First-principles data

At the r²SCAN+rVV10 level, La4YON4 (R-3m) shows a density of 6.87 g/cc, an E_compound − E_competing phases of 27 meV/atom, a cohesive energy of the solid of 6.34 eV/atom and a DOS at EF of 0.19 per eV per atom.
According to r²SCAN + spin-orbit coupling, Ca5Ga2Sb6 (Pbam) (remark: The undoped crystal's own electrons and holes change the coefficient by 10 μV/K or more up to 10¹⁹ per cm³ at 300 K, up to 10²⁰ at 600 K and up to 10²⁰ at 900 K, and the second set's often at heavier doping and lower temperature too. Those values, of which some even have their sign reversed, hang on the gap, and on giving electrons and holes the same relaxation time. r2SCAN usually makes a gap too narrow. HSE06 gives these bands a gap of 0.30 eV) has a thermopower S (undoped, T = 300 K) of -43 μV/K, a thermopower S (undoped, T = 600 K) of -24 μV/K and a thermopower S (undoped, T = 900 K) of -12 μV/K.
According to PBEsol+SOC, Fe6GeO8 (Fm-3m) (at 6 GPa) has a magnetization M of 0.80 μB per atom.
At the r²SCAN+rVV10 level, LaNaPb2S4 (I4/mmm) shows a mh* (ab plane) of 0.16 mₑ and a c-axis hole effective mass of 0.26 mₑ.
At the r²SCAN+rVV10 level, H2HoI4La (P-6m2) shows a volume of 28.0 Å3/atom.
According to r²SCAN+rVV10, C4H8Br2CdO4Pb2 (P-1) has a formation energy of -0.64 eV/atom.
At the DFT (r2SCAN) level, Cu2HgSiTeS3 (Cm) shows a square root of the a-axis mean-square displacement of Cu at 298 K of 0.132 angstrom, a root-mean-square displacement of copper along the c axis at 298 K of 0.135 angstrom, a square root of the a-axis mean-square displacement of Hg at 298 K of 0.120 angstrom and a root-mean-square displacement of mercury along the c axis at 298 K of 0.141 angstrom.
At the rVV10 level, Te2As2S (R-3m) shows a lowest optical-branch frequency at the BZ center (negative for an imaginary mode) of 39.59 cm⁻¹.
At the rSCAN level, MnPt9Zr2 (P4/mmm) shows a magnetization M of 0.41 μB per atom.
According to Boltzmann equation in PET-MAD, on a structure that the potential relaxed and DFT didn't, AlBi4In3 (P-43m) (temperature: 300) has a fractional contribution of the wave-like channel to κph at room temperature from the BTE using a machine-learning potential (MLP) of 0.92 %, a Γ_4ph/Γ_total of heat-carrying modes (300 K, BTE, ML potential) of 40.7 %, a κ-weighted median phonon MFP (MLIP, BTE, 300 K) of 627.5 nm, a MLIP lattice thermal conductivity in the a direction at room temperature from the phonon BTE of 10.37 W/mK, a lattice thermal conductivity κb at room temperature from BTE calculations with an ML potential of 10.37 W/mK and a MLIP-based BTE lattice thermal conductivity along c at room temperature of 10.37 W/mK.
According to hybrid DFT (HSE06), In2Ga4PBi5 (P3m1) has a calculated lowest direct bandgap of 0.217 eV.
According to r²SCAN+rVV10 with HSE06 band edges, monolayer MoSSe stacked on monolayer MoSe2 (remark: this method failed a lab check: barrier for holes) has a ΔEv (bottom layer relative to the top layer) of -0.031 eV.